DFT results

C14H15N3 [Cc] was studied in r2SCAN+rVV10, where its mean C Bader volume equals 10.3 Å3, its mean H Bader volume equals 6.2 Å3 and its mean N Bader volume equals 13.4 Å3.
Within DFT (r2SCAN), Y5Rh4Zn [P4/mmm] is found to have a N_4d(E_F) of Y in states/(eV·Y atom) of 0.43, a N_4d(E_F) of Rh in states/(eV·Rh atom) of 0.36 and a N_3d(E_F) of Zn in states/(eV·Zn atom) of 0.011.